When intermetallic Ti3Pt2Bi2 (I4/mmm, #139) is calculated with r²SCAN+rVV10, the total magnetic moment is 0.00 μB per formula unit.
We ran r²SCAN+rVV10 on BaMg2Sb2 (barium magnesium antimonide) (P-3m1, #164) and found that its net magnetic moment is 0.00 μB per formula unit.
When NaGdSe2 (sodium gadolinium selenide) (R-3m, #166) is calculated with r²SCAN+rVV10, the net moment per formula unit is 0.00 μB.
When Fe3Sn (Immm) is calculated with GGA-PBEsol (remark: another spin order may be lower), the magnetic moment per formula unit is 6.15 μB.
We ran GGA-PBEsol on RuCoNi2Al4 (Pmmm) and found that its magnetic moment per formula unit is 0.17 μB.
When Sc2S (scandium sulfide) (P4/nmm, #129) is calculated with r²SCAN, the magnetic moment is 0.37 μB/formula unit.
We ran r²SCAN+rVV10 on LaYGa2O6 (lanthanum yttrium gallium oxide) (Pmn21, #31) and found that its net moment per formula unit is 0.00 μB.
We ran GGA-PBEsol on Tm2Ni2Al (Immm) (remark: another spin order may be lower) and found that its magnetic moment is 2.60 μB per formula unit.
When CuAl2AsSe2 (I-4m2) is calculated with r²SCAN, the total magnetic moment is 0.00 μB per formula unit.
When CrP5O15 (P21/m, #11) is calculated with r²SCAN+U+rVV10, the total magnetic moment is 1.00 μB per formula unit.
We ran r²SCAN on CePtSi (cerium platinum silicide) (I41md, #109) (remark: the magnetic order is undecided) and found that its total magnetic moment is 0.00 μB per formula unit.
We ran r²SCAN+D3(BJ) on CrCl6 (chromium chloride) (P-31m, #162) and found that its total magnetic moment is 0.00 μB per formula unit.
When Mg7MnO8 (P4/mmm) is calculated with r²SCAN (remark: another spin order may be lower), the magnetic moment is 5.00 μB/formula unit.
When Fe2CoNi (Pmmm) is calculated with r²SCAN+rVV10, the total magnetic moment is 7.80 μB per formula unit.
When CoPtAgAl3 (P4mm) is calculated with GGA-PBEsol (remark: another spin order may be lower), the magnetic moment per formula unit is 0.60 μB.
When orthorhombic lanthanum tantalate is calculated with HSE, the total magnetic moment is 0.00 μB per formula unit.
When FeHfZrS5 (P2/c) is calculated with r²SCAN+rVV10, the magnetic moment is 0.00 μB per formula unit.
When MgPt3O6 (magnesium platinum oxide) (Cmmm, #65) is calculated with r²SCAN+U, the total spin moment is 0.00 μB/formula unit.
We ran r²SCAN on Nb3SnH2 (niobium tin hydride) (P42/mmc, #131) and found that its magnetic moment is 0.00 μB per formula unit.
When SrMnWO6 (strontium manganese tungsten oxide) (P312, #149) is calculated with GGA-PBEsol, the total magnetic moment is 3.00 μB per formula unit.
We ran r²SCAN on Fe4Co5Zn3O16 (P-4m2) (remark: another spin order may be lower) and found that its net moment per formula unit is 17.00 μB.
We ran GGA-PBEsol on MnPd5As (manganese palladium arsenide) (P4/mmm, #123) (remark: not the ground state) and found that its total magnetic moment is 0.00 μB per formula unit.
When (OF2)(PF5) (Amm2, #38) is calculated with r²SCAN+rVV10, the magnetic moment is 0.00 μB/formula unit.
When BaYFe2O5 (Pmma) is calculated with r²SCAN+U, the magnetic moment is 0.00 μB/formula unit.
We ran GGA-PBE on KInO2 (R-3m) and found that its net moment per formula unit is 0.00 μB.
When Hf2VAl (P4/mmm) is calculated with r²SCAN, the net moment per formula unit is 1.84 μB.
When SrLa4Ge2BiO (I4/mcm) is calculated with r²SCAN, the magnetic moment is 0.00 μB/formula unit.
We ran HISS on FePt2Pd2Ni3 (P2/m) (remark: another spin order may be lower) and found that its total spin moment is 7.73 μB/formula unit.
When In6Ga7BiP14 (indium gallium bismuth phosphide) (R3, #146) is calculated with r²SCANh, the net moment per formula unit is 0.00 μB.
When Ac2MnMoO6 (actinium manganese molybdenum oxide) (P-1, #2) is calculated with r²SCAN+U, the total magnetic moment is 0.00 μB per formula unit.
When BaSrSiO3(CN2) (R3c) is calculated with r²SCAN, the total magnetic moment is 0.00 μB per formula unit.
We ran GGA-PBEsol on Ba3SnRu2O9 (barium tin ruthenium oxide) (P-3m1, #164) (remark: another spin order may be lower) and found that its net magnetisation per formula unit is 3.86 μB.